{"compound": "CdTl₂I₂Cl₂", "space_group": "I4/mmm, No. 139", "method": "HSE06 hybrid DFT", "calculated smallest valence-to-conduction band separation at the same k-point [eV]": 3.41, "calculated band gap in the presence of spin-orbit coupling [eV]": 2.75, "calculated SOC-corrected minimum direct gap [eV]": 3.03}
{"compound": "Ru5GaAl4", "space_group": "P4/mmm", "method": "r2SCAN meta-GGA", "optical dielectric constant (real part, 633 nm)": -3.7, "imaginary part of the relative permittivity at 633 nm": 2.9}
{"compound": "MgAs₂O₄", "space_group": "P4₂/mbc, No. 135", "method": "r2SCAN meta-GGA", "me* in the ab plane [m₀]": 1.3, "electron effective mass along [001] [m₀]": 0.91}
{"compound": "Zn2Cr3O8", "space_group": "C2/m", "system": "(100) surface, 9.5 Å film", "method": "r2SCAN meta-GGA", "surface ionization energy [eV]": 5.9}